Calculated properties

1. LuVRu4Sn2 [P4/mmm], (211) surface: r2SCAN meta-GGA surface energy 2.18 J/m²
2. zinc-blende CdSe [F-43m], (331) surface plane: r²SCAN+rVV10 (remark: may be polar) surface energy 0.64 J/m²